* TaOF$_{3}$ (Cmcm, #63): HSE unit cell volume (20 atoms) 350.0 Å³
* TiNbN$_{2}$ (I4$_{1}$/amd, #141): GGA-PBEsol cell volume V (Z = 4) 158.9 Å³
* BaAg3Pb (I4mm): r²SCAN volume of the unit cell 270.9 Å³, number of formula units Z 2
* La$_{2}$Ag$_{3}$Pd (Pmm2, #25): vdW-DF-cx unit cell volume 139.5 Å³, number of formula units Z 1, volume per atom 23.24 Å³
* MgZnGeO$_{4}$ (I2$_{1}$2$_{1}$2$_{1}$, #24): GGA-PBE unit cell volume 351.9 Å³, number of formula units Z 4
* scheelite SrWO$_{4}$: optB88-vdW unit cell volume 354.7 Å³, number of formula units Z 4
* PbS (R3m, #160): HSE unit cell volume (hexagonal axes) 577.5 Å³, number of formula units Z 9
* LiAsO$_{2}$ (P4/nmm, #129): HSE06+D3 unit cell volume (Z = 2) 88.01 Å³, volume per atom 11.00 Å³
* KCN (Pmmn, #59): DFT-LDA unit cell volume 121.7 Å³, number of formula units Z 2, volume per atom 20.28 Å³
* Zr$_{3}$GeO$_{8}$ (Pmmm, #47): PBEsol+U cell volume 143.9 Å³, number of formula units Z 1
* SrSb2S4 (Cmcm): r2SCAN+rVV10 unit cell volume 687.1 Å³, number of atoms in the cell 28
* Mg$_{4}$SiSn (P4/mmm, #123): r²SCAN volume of the conventional unit cell (6 atoms) 140.6 Å³
* Cd2HgTe3 (Pm): GGA-PBEsol volume of the unit cell (Z = 2) 413.9 Å³, volume per atom 34.49 Å³
* Mg$_{2}$ZnSSe$_{2}$ (Imm2, #44): DFT-LDA unit cell volume 281.0 Å³, number of atoms in the cell 12, volume per atom 23.42 Å³
* CuPt$_{2}$O$_{3}$ (Cccm, #66): r2SCAN+rVV10 unit cell volume 288.5 Å³, number of atoms in the cell 24
* SnGe5Se3TeS2 (Cm): GGA-PBEsol conventional cell volume (24 atoms) 540.1 Å³
* TaNbCN (Pm, #6): GGA-PBE cell volume V 109.6 Å³, number of formula units Z 2
* BaScO$_{3}$ (Pm-3m, #221): PET-OMAD-S (machine-learned potential) unit cell volume 71.16 Å³, number of atoms in the cell 5
* VMo$_{3}$ (P4/mmm, #123): GGA-PBEsol unit-cell volume 58.82 Å³, number of atoms in the cell 4
* CaPdAuP$_{2}$ (I-4m2, #119): DFT-LDA unit cell volume (Z = 2) 170.0 Å³
* Ge$_{3}$Sn (Fm-3m, #225): WC unit-cell volume 334.5 Å³, number of formula units Z 4
* Rb$_{2}$SnTeS$_{2}$ (C2/m, #12): r2SCAN+rVV10 volume of the conventional unit cell (Z = 4) 848.9 Å³
* GaAl2P2As (Imm2): GGA-PBEsol cell volume (12 atoms) 253.9 Å³
* Cu$_{2}$GeS$_{3}$ (Cmc2$_{1}$, #36): SevenNet-0 (machine-learned potential) unit-cell volume (24 atoms) 451.3 Å³